{"formula": "Ba4CaPtIn2", "sg": "Fmmm, no. 69", "xc": "DFT (r2SCAN)", "maximum magnetic moment on an individual atom [μ_B]": 0.39, "magnetic polarization J [T]": 0.04, "abs(P(E_F)) [%]": 37, "energy by which FM order is favored over the best competing order [meV per magnetic atom]": 13}